Calculated properties

- Hf7C5Cl4 (space group P-3m1): r2SCAN, for the best-conducting or the mean polarisation (remark: above a zero of ε1 at 1.90 eV that is too damped to count) E_pl of the lowest plasmon mode (best-conducting or average polarization) 21.55 eV